crystal  symmetry  theory  result
KUCuS3 (potassium uranium copper sulfide)  Cmcm  CHGNet 0.3.0 (machine-learned potential)  cell volume V 568.5 Å³; number of formula units Z 4
Ti4PdCu intermetallic  Cmmm  GGA-PBEsol  cell volume V (12 atoms) 183.6 Å³
Mg7S3Te4  Imm2  MACE-MPA-0 (machine-learned potential)  cell volume V (28 atoms) 821.2 Å³
Cd2SiGeP2Bi2  C2  HSE  cell volume V 436.1 Å³; number of formula units Z 2; volume per atom 27.25 Å³
SnSiC2  R3m  SevenNet-l3i5 (machine-learned potential)  cell volume V (hexagonal axes, 12 atoms) 158.4 Å³
Ba2HfSi2O8  P-3  r²SCAN  cell volume V 215.9 Å³; number of atoms in the cell 13
LuPtAu  I4mm  GGA-PBEsol  cell volume V 111.5 Å³; number of formula units Z 2
Nb7W intermetallic  I4/mmm  r²SCAN  cell volume V 283.2 Å³; number of atoms in the cell 16
Nb4Ag intermetallic  I4/mmm  GGA-PBEsol  cell volume V (10 atoms) 174.1 Å³; volume per atom 17.41 Å³
Ge2ScGaTe5  P3m1  rVV10  cell volume V (9 atoms) 266.0 Å³; volume per atom 29.55 Å³
SrSeF  Cmce  vdW-DF3-opt2  cell volume V 517.7 Å³; number of atoms in the cell 24
Y4GaS2 (yttrium gallium sulfide)  Cmcm  r²SCAN  cell volume V (28 atoms) 674.5 Å³